1. SrBaRhO4 (I4mm, tetragonal): PBEsol unit cell volume (Z = 2) 199.2 Å³
2. InAg7O4 (R-3m, rhombohedral): PBEsol unit cell volume (hexagonal axes, 36 atoms) 630.8 Å³
3. SrTiO3 (R3m): SevenNet-l3i5 (machine-learned potential) unit cell volume (hexagonal axes, 15 atoms) 185.5 Å³, volume per atom 12.37 Å³
4. LaNiGa (P-6m2, hexagonal): optB86b-vdW cell volume V 62.90 Å³, number of formula units Z 1
5. Sn3Be3Se4Te2 (P3m1, trigonal): HSE06 volume of the unit cell (Z = 1) 345.4 Å³
6. Tl4TbTe5 (R-3m, rhombohedral): r2SCAN unit cell volume (hexagonal axes, 30 atoms) 1023 Å³
7. TiTaMg2 (P4/mmm, tetragonal): MACE-MPA-0 (machine-learned potential) volume of the unit cell 76.46 Å³, number of formula units Z 1
8. TiRuAl2 (F-43m): LDA volume of the unit cell 221.2 Å³, number of atoms in the cell 16
9. CrO2 (Pbcn, orthorhombic): r²SCAN+U cell volume V 112.6 Å³, number of atoms in the cell 12, volume per atom 9.380 Å³
10. CsLuS2 (R-3m, rhombohedral): r2SCAN volume of the unit cell (hexagonal axes, 12 atoms) 335.0 Å³
11. HfPo (F-43m, cubic): r2SCAN unit cell volume 291.0 Å³, number of formula units Z 4
12. Ta3Se2 (I4/mmm): rev-vdW-DF2 unit-cell volume 194.2 Å³, number of formula units Z 2
13. Pb4Bi2Se7 (C2/m, monoclinic): r²SCAN+rVV10 volume of the unit cell 772.5 Å³, number of atoms in the cell 26
14. PbF4 (C2/c): PET-OMAD-S+D3(BJ) (machine-learned potential) unit cell volume (Z = 4) 254.8 Å³, volume per atom 12.74 Å³
15. ordered ZnS0.5Se0.5 (R3m, rhombohedral): MACE-MPA-0 (machine-learned potential) cell volume (hexagonal axes) 263.4 Å³, number of atoms in the cell 12
16. IrPb (Cmcm, orthorhombic): PBEsol unit cell volume (Z = 4) 164.7 Å³, volume per atom 20.59 Å³